DFT results

| formula | space group | method | remark | net magnetisation per formula unit [μB] |
|---|---|---|---|---|
| RbVO2 | P4/mmm | DFT-PBEsol | another spin order may be lower | 2.0 |